compound  symmetry  case  functional  result
Ba2Ir2Al3  C2/m  193Ir Mössbauer spectrum  r2SCAN  isomer shift at Ir nuclei with respect to a metallic Ir absorber 0.92 mm/s
HfIr2Pt  P4/mmm  193Ir Mössbauer spectrum  r2SCAN  isomer shift at Ir nuclei with respect to a metallic Ir absorber 0.27 mm/s
SrIrGa₃  #107  193Ir Mössbauer parameters  r2SCAN  isomer shift at Ir nuclei with respect to a metallic Ir absorber 0.60 mm/s; Mössbauer quadrupole splitting of iridium 0.00 mm/s
TlPbIrO₄  #74  193Ir Mössbauer parameters  r2SCAN  isomer shift at Ir nuclei with respect to a metallic Ir absorber -0.54 mm/s
B2 LuIr  Pm-3m  193Ir Mössbauer spectrum  r2SCAN  isomer shift at Ir nuclei with respect to a metallic Ir absorber 1.02 mm/s; Mössbauer quadrupole splitting of iridium 0.00 mm/s
ThIrBC  #129  193Ir Mössbauer parameters  r2SCAN  isomer shift at Ir nuclei with respect to a metallic Ir absorber 0.65 mm/s
VMnCoIr  #47  193Ir Mössbauer parameters  r2SCAN  isomer shift at Ir nuclei with respect to a metallic Ir absorber 1.51 mm/s
SrIrPdAl₂  #129  193Ir Mössbauer parameters  r2SCAN  isomer shift at Ir nuclei with respect to a metallic Ir absorber 1.57 mm/s
Zr₃Ir₂PdZnAl₂  #38  193Ir Mössbauer parameters  r2SCAN  isomer shift at Ir nuclei with respect to a metallic Ir absorber 1.88 mm/s
IrSe₂F  #12  193Ir Mössbauer parameters  r2SCAN  isomer shift at Ir nuclei with respect to a metallic Ir absorber -0.94 mm/s
Zr2FeIr3  R-3m  193Ir Mössbauer spectrum  r2SCAN  isomer shift at Ir nuclei with respect to a metallic Ir absorber 1.14 mm/s
Mg₆IrGa₂  #189  193Ir Mössbauer parameters  r2SCAN  isomer shift at Ir nuclei with respect to a metallic Ir absorber 0.12 mm/s
Hf₄IrCu  #65  193Ir Mössbauer parameters  r2SCAN  isomer shift at Ir nuclei with respect to a metallic Ir absorber 2.10 mm/s
Zr₂IrGa₂  #127  193Ir Mössbauer parameters  r2SCAN  isomer shift at Ir nuclei with respect to a metallic Ir absorber -0.08 mm/s
Rh6Ir2Cu  C2/m  193Ir Mössbauer spectrum  r2SCAN  isomer shift at Ir nuclei with respect to a metallic Ir absorber 0.63 mm/s
CaPdIrO6  P-31c  193Ir Mössbauer spectrum  r2SCAN  isomer shift at Ir nuclei with respect to a metallic Ir absorber 0.88 mm/s
Ti₂NbIr  #40  193Ir Mössbauer parameters  r2SCAN  isomer shift at Ir nuclei with respect to a metallic Ir absorber 1.93 mm/s
LaRhIrO₆  #163  193Ir Mössbauer parameters  r2SCAN  isomer shift at Ir nuclei with respect to a metallic Ir absorber 0.23 mm/s
Hf₆IrAl₂  #189  193Ir Mössbauer parameters  r2SCAN  isomer shift at Ir nuclei with respect to a metallic Ir absorber 2.49 mm/s
BaIr₃Si₂  #191  193Ir Mössbauer parameters  r2SCAN  isomer shift at Ir nuclei with respect to a metallic Ir absorber -0.23 mm/s
LaY₂Ir₂PtZn₃  #38  193Ir Mössbauer parameters  r2SCAN  isomer shift at Ir nuclei with respect to a metallic Ir absorber 2.11 mm/s
NiRh₆Ir  #123  193Ir Mössbauer parameters  r2SCAN  isomer shift at Ir nuclei with respect to a metallic Ir absorber 0.73 mm/s
CaZrIrO₆  #163  193Ir Mössbauer parameters  r2SCAN  isomer shift at Ir nuclei with respect to a metallic Ir absorber 0.79 mm/s
CaIrGaSn  C2/m  193Ir Mössbauer spectrum  r2SCAN  isomer shift at Ir nuclei with respect to a metallic Ir absorber 0.34 mm/s
Zr₃IrS  #63  193Ir Mössbauer parameters  r2SCAN  isomer shift at Ir nuclei with respect to a metallic Ir absorber 2.49 mm/s
MgIrGe₂  #63  193Ir Mössbauer parameters  r2SCAN  isomer shift at Ir nuclei with respect to a metallic Ir absorber 0.33 mm/s